Computed values

Calculations on rhombohedral La3SiN3Se2 in R-3, No. 148 with r2SCAN meta-GGA yield a mean Bader basin volume (La) of 21.1 Å³, a mean Bader basin volume (Si) of 3.3 Å³, a mean Bader basin volume (N) of 16.7 Å³ and a mean Bader basin volume (Se) of 35.9 Å³.
With r2SCAN meta-GGA, we obtain for orthorhombic cesium calcium zirconium fluoride (CsCaZrF7) in Cmcm, No. 63 a mean Bader basin volume (Cs) of 34.9 Å³, a mean Bader basin volume (Ca) of 11.5 Å³, a mean Bader basin volume (Zr) of 9.5 Å³ and a mean Bader basin volume (F) of 15.9 Å³.
Calculations on triclinic intermetallic Ti3Nb4V2 in P-1, No. 2 with r2SCAN meta-GGA yield a mean Bader basin volume (Ti) of 13.3 Å³, a mean Bader basin volume (Nb) of 20.2 Å³ and a mean Bader basin volume (V) of 16.1 Å³.
With r2SCAN meta-GGA, we obtain for Mn4Fe2Sb3 in P-4m2 a mean Bader basin volume (Mn) of 13.3 Å³, a mean Bader basin volume (Fe) of 13.4 Å³ and a mean Bader basin volume (Sb) of 26.8 Å³.
Calculations on tetragonal zinc aluminum sulfide (ZnAl2S4) in I-4, No. 82 with r2SCAN meta-GGA yield a mean Bader basin volume (Zn) of 13.2 Å³, a mean Bader basin volume (Al) of 5.2 Å³ and a mean Bader basin volume (S) of 30.6 Å³.
With r2SCAN+U, we obtain for YUF6 in Fm-3m a mean Bader basin volume (Y) of 12.6 Å³, a mean Bader basin volume (U) of 21.0 Å³ and a mean Bader basin volume (F) of 18.6 Å³.
Calculations on tetragonal neodymium platinum germanide (NdPt2Ge2) in I4/mmm, No. 139 with r2SCAN meta-GGA yield a mean Bader basin volume (Nd) of 19.5 Å³, a mean Bader basin volume (Pt) of 21.7 Å³ and a mean Bader basin volume (Ge) of 16.3 Å³.
Calculations on monoclinic C17H19NO2S in Cc, No. 9 with r2SCAN+rVV10 yield a mean Bader basin volume (C) of 9.7 Å³, a mean Bader basin volume (H) of 6.1 Å³, a mean Bader basin volume (O) of 18.3 Å³, a mean Bader basin volume (N) of 10.7 Å³ and a mean Bader basin volume (S) of 25.5 Å³.
With r2SCAN meta-GGA, we obtain for MgPd6Pt in P4/mmm a mean Bader basin volume (Mg) of 5.3 Å³, a mean Bader basin volume (Pd) of 16.4 Å³ and a mean Bader basin volume (Pt) of 17.0 Å³.
With r2SCAN meta-GGA, we obtain for cubic intermetallic RuPdGa2 in Fm-3m, No. 225 a mean Bader basin volume (Ru) of 16.9 Å³, a mean Bader basin volume (Pd) of 16.0 Å³ and a mean Bader basin volume (Ga) of 11.3 Å³.
With r2SCAN meta-GGA, we obtain for TiFe4Pd in F-43m a mean Bader basin volume (Ti) of 10.4 Å³, a mean Bader basin volume (Fe) of 12.6 Å³ and a mean Bader basin volume (Pd) of 18.3 Å³.
With r2SCAN meta-GGA, we obtain for cubic potassium silver rhodium fluoride (K2AgRhF6) in Fm-3m, No. 225 a mean Bader basin volume (K) of 20.6 Å³, a mean Bader basin volume (Ag) of 17.1 Å³, a mean Bader basin volume (Rh) of 11.9 Å³ and a mean Bader basin volume (F) of 14.8 Å³.